Calculated properties

Formula & Space group & Functional & Result \\
\hline
Nb$_9$O$_{25}$P & C2 & r²SCAN + SOC & SOC-induced valence-band spin splitting 3 meV; conduction-electron spin splitting 0.00 meV \\
AlYO$_2$S & P4mm & r²SCAN + SOC & SOC-induced valence-band spin splitting 0.00 meV; conduction-electron spin splitting 0.00 meV \\
Rb$_2$TiO$_3$ (rubidium metatitanate) & Cmcm & r²SCAN + SOC & SOC-induced valence-band spin splitting 0.00 meV; valence-band spin-splitting coefficient α 0.00 eV Å; conduction-electron spin splitting 0.00 meV; spin-splitting coefficient α$_{CB}$ 0.00 eV Å \\
CaPd3O6 & Cmmm & r²SCAN + SOC & SOC-induced valence-band spin splitting 0.00 meV; valence-band spin-splitting coefficient α 0.00 eV Å; conduction-electron spin splitting 0.00 meV; spin-splitting coefficient α$_{CB}$ 0.00 eV Å \\
ZrSeS & Pmn2$_1$ & r²SCAN + SOC & SOC-induced valence-band spin splitting 0.00 meV; conduction-electron spin splitting 0.00 meV \\
Sc$_2$TeO$_6$ (scandium tellurate) & P321 & r²SCAN + SOC & SOC-induced valence-band spin splitting 0.00 meV; conduction-electron spin splitting 0.00 meV \\
Hf(CN$_2$)$_2$ (hafnium carbodiimide) & Pbcn & r²SCAN + SOC & SOC-induced valence-band spin splitting 0.00 meV; valence-band spin-splitting coefficient α 0.00 eV Å; conduction-electron spin splitting 0.00 meV; spin-splitting coefficient α$_{CB}$ 0.00 eV Å \\
Ag(C$_6$H$_6$N$_4$)(PF$_6$) & P$\bar{1}$ & r²SCAN + SOC & SOC-induced valence-band spin splitting 0.00 meV; valence-band spin-splitting coefficient α 0.00 eV Å; conduction-electron spin splitting 0.00 meV; spin-splitting coefficient α$_{CB}$ 0.00 eV Å \\